HSE06 predicts that Al replacing Mg (AlMg) in hexagonal MgNa$_6$S$_4$ (P6$_3$mc) has an E(1+/0) - E$_{VBM}$ of 3.49 eV and an E$_{CBM}$ - E(1+/0) of 0.07 eV.
HSE06 predicts that the H interstitial (H$_{i}$) in Ruddlesden–Popper Ti$_2$Sr$_3$O$_7$ (I4/mmm) (remark: further charges may be stable) has an E(1+/1-) - E$_{VBM}$ of 3.36 eV and an E$_{CBM}$ - E(1+/1-) of 0.09 eV.
HSE06 gives Y replacing Zr (YZr) in polar orthorhombic zirconium oxide an E(1+/1-) - E$_{VBM}$ of 0.84 eV and an E$_{CBM}$ - E(1+/1-) of 4.67 eV.
r²SCAN with HSE06 band edges predicts that a Se antisite on the Si site (SeSi) in tetragonal Ga$_2$SiSe (I$\bar{4}$2d) (remark: further charges may be stable) has an E(2+/0) - E$_{VBM}$ of 1.46 eV and an E$_{CBM}$ - E(2+/0) of 0.30 eV.
HSE06 gives the H interstitial (H$_{i}$) in tetragonal Cd$_4$MgS$_5$ (I$\bar{4}$) an E(1+/1-) - E$_{VBM}$ of 2.21 eV and an E$_{CBM}$ - E(1+/1-) of 0.37 eV.
DD-RSH-CAM predicts that Al replacing Zn (AlZn) in orthorhombic Zn$_2$SrO$_3$ (Immm) has an E(1+/0) - E$_{VBM}$ of 4.37 eV and an E$_{CBM}$ - E(1+/0) of 0.01 eV.
HSE06 predicts that the H interstitial (H$_{i}$) in orthorhombic SrBa$_2$O$_3$ (Immm) has an E(1+/1-) - E$_{VBM}$ of 2.84 eV and an E$_{CBM}$ - E(1+/1-) of 0.70 eV.
r²SCAN with HSE06 band edges gives a Ti vacancy defect (VTi) in columbite titania an E(2+/1+) - E$_{VBM}$ of 0.54 eV, an E$_{CBM}$ - E(2+/1+) of 3.66 eV, an E(1+/4-) - E$_{VBM}$ of 1.44 eV and an E$_{CBM}$ - E(1+/4-) of 2.76 eV.
r²SCAN with HSE06 band edges gives Al replacing B (AlB) in cristobalite-like boron orthophosphate an E(0/2-) - E$_{VBM}$ of 8.16 eV and an E$_{CBM}$ - E(0/2-) of 1.36 eV.
r2SCAN gives a vacancy–H defect pair (Vac$_{Al}$–H$_{i}$) in rhombohedral lanthanum aluminum oxide (remark: the host may rearrange around v_Al–H_i(0); a level of v_Al–H_i may be missing) an E(0/2-) - E$_{VBM}$ of 0.19 eV.
r²SCAN with HSE06 band edges predicts that the H interstitial (H$_{i}$) in trigonal AgAsTeO$_6$ (P$\bar{3}$1c) (remark: further charges may be stable) has an E(1+/1-) - E$_{VBM}$ of 1.94 eV and an E$_{CBM}$ - E(1+/1-) of 0.17 eV.
r²SCAN with HSE06 band edges gives interstitial Ba (Ba$_{i}$) in monoclinic dibarium trisilicate (Ba$_2$Si$_3$O$_8$) (P2$_1$/c) (remark: further charges may be stable) an E(2+/1+) - E$_{VBM}$ of 5.03 eV and an E$_{CBM}$ - E(2+/1+) of 1.27 eV.
DD-RSH-CAM gives O replacing P (OP) in monoclinic Sr$_5$P$_8$ (C2/m) (4i site at (0.29, 0, 0.74)) an E(1+/1-) - E$_{VBM}$ of 1.50 eV and an E$_{CBM}$ - E(1+/1-) of 0.48 eV.
HSE06 predicts that a Ba vacancy defect (VBa) in orthorhombic Ti$_2$Ba$_3$O$_7$ (Fmm2) (8c site (0, 0.18, 0.0)) (remark: further charges may be stable) has an E(0/2-) - E$_{VBM}$ of 0.85 eV and an E$_{CBM}$ - E(0/2-) of 3.02 eV.
r²SCAN with HSE06 band edges predicts that O vacancy in β-TaON (P21/c) (remark: further charges may be stable) has an E(2+/1+) - E$_{VBM}$ of 2.23 eV, an E$_{CBM}$ - E(2+/1+) of 0.90 eV, an E(1+/0) - E$_{VBM}$ of 2.62 eV and an E$_{CBM}$ - E(1+/0) of 0.51 eV.
r²SCAN+rVV10 with HSE06 band edges gives a Zn vacancy defect (VZn) in cubic ZnCd$_3$Se$_4$ (P$\bar{4}$3m) an E(1-/2-) - E$_{VBM}$ of 0.84 eV and an E$_{CBM}$ - E(1-/2-) of 0.86 eV.
r²SCAN with HSE06 band edges gives La on Ba's site in NaBa4Sb3O12 (Im-3m) (remark: further charges may be stable) an E(1+/0) - E$_{VBM}$ of 3.57 eV and an E$_{CBM}$ - E(1+/0) of 0.01 eV.
HSE06 predicts that holes trapped by the film itself in a-Sc–O (40 at.% Sc and 60 at.% O) (site-averaged) (remark: this method failed its lab check; a learned potential made the glass) has an E(2+/1+) - E$_{VBM}$ of 1.78 eV, an E$_{CBM}$ - E(2+/1+) of 3.71 eV, an E(1+/0) - E$_{VBM}$ of 0.90 eV, an E$_{CBM}$ - E(1+/0) of 4.59 eV, an E(2+/0) - E$_{VBM}$ of 1.34 eV and an E$_{CBM}$ - E(2+/0) of 4.15 eV.
r²SCAN+rVV10 with HSE06 band edges predicts that N replacing Te (NTe) in monoclinic Al$_2$Te$_5$ (C2/m) (4i site at (0.18, 0, 0.61)) has an E(0/1-) - E$_{VBM}$ of 0.02 eV and an E$_{CBM}$ - E(0/1-) of 1.41 eV.
r²SCAN with HSE06 band edges gives interstitial P (P$_{i}$) in chalcopyrite zinc tin diphosphide an E(1+/0) - E$_{VBM}$ of 0.66 eV, an E$_{CBM}$ - E(1+/0) of 1.01 eV, an E(0/1-) - E$_{VBM}$ of 1.19 eV and an E$_{CBM}$ - E(0/1-) of 0.49 eV.
HSE06 predicts that a Sn–H defect pair (Sn$_{Hf}$–H$_{i}$) in m-hafnium dioxide has an E(1+/1-) - E$_{VBM}$ of 4.03 eV, an E$_{CBM}$ - E(1+/1-) of 1.65 eV, an E(1-/3-) - E$_{VBM}$ of 4.66 eV and an E$_{CBM}$ - E(1-/3-) of 1.03 eV.
DD-RSH-CAM predicts that a S vacancy defect (VS) in tetragonal lanthanum silver oxysulfide (LaAgOS) (P4/nmm) (remark: further charges may be stable; The perfect crystal gains by a distortion that a defect or a carrier set off in another calculation, so it is probably unstable at 0 K, and these numbers are for the undistorted form) has an E(2+/1+) - E$_{VBM}$ of 1.14 eV, an E$_{CBM}$ - E(2+/1+) of 1.68 eV, an E(1+/0) - E$_{VBM}$ of 1.19 eV and an E$_{CBM}$ - E(1+/0) of 1.63 eV.
r²SCAN+rVV10 with HSE06 band edges predicts that Cr replacing Te (CrTe) in beta-thallium(I) tellurite has an E(2+/1+) - E$_{VBM}$ of 1.28 eV, an E$_{CBM}$ - E(2+/1+) of 1.82 eV, an E(1+/0) - E$_{VBM}$ of 1.85 eV, an E$_{CBM}$ - E(1+/0) of 1.24 eV, an E(0/1-) - E$_{VBM}$ of 2.06 eV and an E$_{CBM}$ - E(0/1-) of 1.03 eV.
r²SCAN with HSE06 band edges predicts that interstitial Si (Si$_{i}$) in sinoite (disilicon dinitride oxide) has an E(0/1-) - E$_{VBM}$ of 4.71 eV, an E$_{CBM}$ - E(0/1-) of 1.89 eV, an E(1-/2-) - E$_{VBM}$ of 4.90 eV and an E$_{CBM}$ - E(1-/2-) of 1.71 eV.